Calculated properties

compound	symmetry	method	remark	highest phonon wavenumber at q = 0 (without LO–TO splitting) [cm⁻¹]
MnFeIr2	I-4m2	GGA-PBEsol	doubtful; without LO-TO splitting	227